DFT results

In2AlAs2Bi (Cm) by r²SCAN → formation energy -0.29 eV/atom
CsCe2CuS4 (Cmcm) by r2SCAN+rVV10 → formation energy -1.91 eV/atom